First-principles data

Ti₃TaAl₄ in C2/m, monoclinic | DFT (PBEsol) | cell volume V: 254.1 Å³ | number of formula units Z: 2
NaCa₂Nb₃O₁₀ in P4/mmm, tetragonal | r2SCAN meta-GGA | unit cell volume (Z = 1): 225.6 Å³
AlGaV₂O₈ in Cm, monoclinic | DFT (PBEsol) | volume of the conventional unit cell: 263.3 Å³ | number of formula units Z: 2 | volume per atom: 10.97 Å³
Cu₄Zr₂Se₃S₃ in Cm, monoclinic | vdW-DF2 | volume of the unit cell (24 atoms): 559.0 Å³
AlTlSb2 in I-42d | r2SCAN meta-GGA | unit-cell volume: 529.0 Å³ | number of atoms in the cell: 16 | volume per atom: 33.06 Å³
Ti2W2CN in Imm2 | SG4 | cell volume (12 atoms): 145.4 Å³
Bi₃AsS₆ in P2₁/m, monoclinic | r2SCAN meta-GGA | conventional cell volume: 535.2 Å³ | number of atoms in the cell: 20 | volume per atom: 26.76 Å³
lithium aluminum molybdate in P3̄m1, trigonal | r2SCAN meta-GGA | cell volume: 151.6 Å³ | number of formula units Z: 1
Ta₃Ni₂Ga in P1̄, triclinic | r2SCAN meta-GGA | volume of the conventional unit cell (Z = 13): 1133 Å³
Sc₄Ru₂Cu in R3̄m, rhombohedral | r2SCAN meta-GGA | unit cell volume (hexagonal axes): 386.0 Å³ | number of atoms in the cell: 21
In4N3P in P3m1 | HSE06 hybrid DFT | unit cell volume (8 atoms): 141.3 Å³
potassium metatantalate in R3̄, rhombohedral | HSE06 hybrid DFT | unit cell volume (hexagonal axes, Z = 6): 460.2 Å³